At the GGA-PBE level, sodium copper oxide (NaCu<sub>4</sub>O<sub>4</sub>) (P-3m1, #164) shows a unit cell volume of 118.3 Å³ and a number of formula units Z of 1.
According to r2SCAN+rVV10, calcium platinum sulfide (CaPt<sub>3</sub>S<sub>4</sub>) (Pm-3n, #223) has a unit cell volume of 288.5 Å³ and a number of atoms in the cell of 16.
At the r2SCAN+rVV10 level, r-boron monosulfide (R-3m, #166) shows a unit cell volume (hexagonal axes) of 164.8 Å³ and a number of atoms in the cell of 12.
At the r²SCAN level, the V-Cu compound VCu (Pmma, #51) shows a unit cell volume (4 atoms) of 49.01 Å³.
At the MS-PBEl level, cadmium magnesium selenide (CdMg<sub>3</sub>Se<sub>4</sub>) (I-42m, #121) shows a unit cell volume of 440.6 Å³ and a number of formula units Z of 2.
According to GGA-PBEsol, BaCaOS (Cmcm, #63) has a unit cell volume (Z = 4) of 362.2 Å³ and a volume per atom of 22.64 Å³.
According to r2SCAN+rVV10, Hf2MnFeIr2Al2 (P-4m2) (remark: doubtful) has a unit cell volume (Z = 1) of 121.6 Å³.
According to r²SCAN, gallium aluminum phosphide (GaAl<sub>5</sub>P<sub>6</sub>) (Cm, #8) has a unit cell volume (24 atoms) of 490.7 Å³.
According to MACE-MPA-0 (machine-learned potential), Ga<sub>2</sub>NP (P3m1, #156) has a unit cell volume of 64.39 Å³, a number of formula units Z of 1 and a volume per atom of 16.10 Å³.
According to rev-vdW-DF2, cesium gold zinc selenide (CsAuZnSe<sub>2</sub>) (Cmme, #67) has a unit cell volume of 582.9 Å³, a number of formula units Z of 4 and a volume per atom of 29.15 Å³.
According to GGA-PBEsol, the Zr-Nb-Bi compound ZrNbBi (I4/mmm, #139) has a unit cell volume (12 atoms) of 261.8 Å³.
At the optB86b-vdW level, bismuthyl nitrate (BiO(NO<sub>3</sub>)) (P2<sub>1</sub>/c, #14) shows a unit cell volume (Z = 4) of 328.3 Å³ and a volume per atom of 13.68 Å³.
According to rigid-ion Morse (force field), geikielite (magnesium titanate) has a unit cell volume (hexagonal axes, 30 atoms) of 317.1 Å³.
According to r²SCAN, the Er-Ni-Pb compound Er<sub>5</sub>NiPb<sub>3</sub> (P6<sub>3</sub>/mcm, #193) has a unit cell volume (Z = 2) of 466.4 Å³.
According to GGA-PBE, In2P3 (C2/m) has a unit cell volume (Z = 4) of 492.7 Å³.
According to r²SCAN, hafnium aluminum carbide (Hf<sub>3</sub>Al<sub>4</sub>C<sub>6</sub>) (R-3m, #166) has a unit cell volume (hexagonal axes, Z = 3) of 464.5 Å³ and a volume per atom of 11.91 Å³.
At the GGA-PBEsol level, Al3AsSb2 (P63mc) shows a unit cell volume of 323.8 Å³, a number of atoms in the cell of 12 and a volume per atom of 26.98 Å³.
According to r2SCAN+rVV10, Cs3Bi2NpSe6 (C2/m) has a unit cell volume of 809.0 Å³, a number of atoms in the cell of 24 and a volume per atom of 33.71 Å³.
According to r²SCAN, C15 LuIr<sub>2</sub> has a unit cell volume (Z = 8) of 415.7 Å³ and a volume per atom of 17.32 Å³.
According to r²SCAN, the Y-Zr-Ru compound YZr<sub>4</sub>Ru<sub>5</sub> (P4/mmm, #123) has a unit cell volume (Z = 1) of 178.0 Å³.
According to HSE, barium calcium oxide (BaCa<sub>3</sub>O<sub>4</sub>) (Cmmm, #65) has a unit cell volume of 251.6 Å³, a number of formula units Z of 2 and a volume per atom of 15.72 Å³.
According to GGA-PBEsol, tin(II) monofluorophosphate (SnPO<sub>3</sub>F) (P1, #1) has a unit cell volume of 201.4 Å³, a number of formula units Z of 2 and a volume per atom of 16.78 Å³.
According to SevenNet-l3i5+D3(BJ) (machine-learned potential), Hg2Mg3S2Te3 (Cm) has a unit cell volume (20 atoms) of 595.1 Å³.
At the r2SCAN+rVV10 level, the Fe-Ga compound FeGa (Cmcm, #63) (remark: not the ground state) shows a unit cell volume (Z = 4) of 104.5 Å³.